AgLi2Sn2 (No. 141) / DFT (r2SCAN) / superconducting Tc (mu* = 0.10): 0.00 K / superconducting Tc (mu* = 0.16): 0.00 K